[r2SCAN] InAl4As4Sb (I-4m2): cell volume V = 503.4 Å³, number of atoms in the cell = 20
[r2SCAN] alpha-quartz GeO2: cell volume V = 122.5 Å³, number of formula units Z = 3
[HSE06] PbHfO3 (C2/m): cell volume V (20 atoms) = 306.2 Å³
[MACE-MPA-0 (machine-learned potential)] PbAl2ZrO6 (P4/mmm): cell volume V (Z = 1) = 105.5 Å³
[r2SCAN+rVV10] Cu2HfTe4 (R-3m): cell volume V (hexagonal axes, Z = 3) = 567.0 Å³
[r2SCAN] wurtzite CdS: cell volume V = 101.6 Å³, number of atoms in the cell = 4
[PBEsol] NbTiSi4 (C2/m): cell volume V (12 atoms) = 170.1 Å³
[MACE-MPA-0 (machine-learned potential)] MgTaRh2 (Fm-3m): cell volume V = 248.0 Å³, number of atoms in the cell = 16